Task: estimate the DFT-r2SCAN result for cubic Lu5Mg24 [I-43m].
Answer: ⟨V_Bader⟩(Lu) 25.5 Å³ and ⟨V_Bader⟩(Mg) 21.0 Å³

Task: estimate the r2SCAN with HSE06 band edges result for Tl_Pb in marrite (AgPbAsS3).
Answer: (+1/0) CTL above the VBM 0.32 eV, (+1/0) CTL below the CBM 1.76 eV, (0/−1) CTL above the VBM 0.34 eV and (0/−1) CTL below the CBM 1.74 eV

Task: estimate the DFT-r2SCAN result for hexagonal Y3Mg2Au3 [P63/mcm].
Answer: plasma energy ħω_p 2.66 eV, Fermi velocity vF (rms) 3.10 ×10⁵ m/s, ρλ 23.4 ×10⁻¹⁶ Ω m², lowest plasma frequency ωp 2.60 eV, ħω_p (max) 2.78 eV and figure of merit ρλ along the optimal transport axis 18.9 ×10⁻¹⁶ Ω m²

Task: estimate the r2SCAN+rVV10 result for the LaRh2 (100) [Fd-3m]/AlGa3N4 (010) [Cm] [wurtzite (11-20)] interface.
Answer: shortest interatomic distance across the interface 2.14 angstrom and interface dipole -0.63 eV